r2SCAN+rVV10 gives Tl3CeBr7 in Cm an EFG tensor eigenvalue V_zz for Ce of 3.17 ×10²¹ V/m² and a cerium electric field gradient (EFG) asymmetry parameter of 0.55.
r2SCAN+U gives BiWO4 in Cmcm an EFG tensor eigenvalue V_zz for Bi of -36.6 ×10²¹ V/m², a bismuth electric field gradient (EFG) asymmetry parameter of 0.31, an abs(C_Q) for Bi of 373 MHz and a highest-frequency Bi NQR line of 61.7 MHz.
r2SCAN+rVV10 gives C10H14NO5P in P21 an EFG tensor eigenvalue V_zz for P of -3.91 ×10²¹ V/m², a phosphorus electric field gradient (EFG) asymmetry parameter of 0.89, an EFG tensor eigenvalue V_zz for N of -8.92 ×10²¹ V/m², a nitrogen electric field gradient (EFG) asymmetry parameter of 0.35, an abs(C_Q) for N of 4.41 MHz and a highest-frequency N NQR line of 3.69 MHz.
r2SCAN meta-GGA predicts that SrRhPdSi2 in I-4m2 has an EFG tensor eigenvalue V_zz for Sr of -2.68 ×10²¹ V/m², a strontium electric field gradient (EFG) asymmetry parameter of 0.00, an abs(C_Q) for Sr of 19.8 MHz, a highest-frequency Sr NQR line of 3.30 MHz, an EFG tensor eigenvalue V_zz for Rh of -4.24 ×10²¹ V/m² and a rhodium electric field gradient (EFG) asymmetry parameter of 0.00.
r2SCAN meta-GGA gives Ti2CuGe2 in C2/m an EFG tensor eigenvalue V_zz for Cu of -1.82 ×10²¹ V/m², a copper electric field gradient (EFG) asymmetry parameter of 0.81, an abs(C_Q) for Cu of 9.71 MHz and a highest-frequency Cu NQR line of 5.36 MHz.
r2SCAN meta-GGA gives YTaO4 in P21/c an EFG tensor eigenvalue V_zz for Y of 6.80 ×10²¹ V/m², an yttrium electric field gradient (EFG) asymmetry parameter of 0.31, an EFG tensor eigenvalue V_zz for Ta of -10.8 ×10²¹ V/m², a tantalum electric field gradient (EFG) asymmetry parameter of 0.95, an abs(C_Q) for Ta of 829 MHz and a highest-frequency Ta NQR line of 160 MHz.
r2SCAN meta-GGA predicts that Sr4AlNbO8 in P21/c has an EFG tensor eigenvalue V_zz for Al of 1.54 ×10²¹ V/m², an aluminum electric field gradient (EFG) asymmetry parameter of 0.82, an abs(C_Q) for Al of 5.45 MHz, a highest-frequency Al NQR line of 1.48 MHz, an EFG tensor eigenvalue V_zz for Nb of 2.44 ×10²¹ V/m² and a niobium electric field gradient (EFG) asymmetry parameter of 0.46.
r2SCAN+rVV10 gives Ba2Sr4Bi3O2 in I4/mmm an EFG tensor eigenvalue V_zz for Ba of -9.77 ×10²¹ V/m², a barium electric field gradient (EFG) asymmetry parameter of 0.00, an abs(C_Q) for Ba of 55.8 MHz, a highest-frequency Ba NQR line of 27.9 MHz, an EFG tensor eigenvalue V_zz for Sr of -8.08 ×10²¹ V/m² and a strontium electric field gradient (EFG) asymmetry parameter of 0.33.